Simulation summary

| Crystal | Symmetry | Theory | Theoretical lowest direct bandgap [eV] |
|---|---|---|---|
| Sr2ZnN2 | I4/mmm | r2SCAN+rVV10 | 1.11 |
| K2MgH4 | I4/mmm | r²SCAN | 4.39 |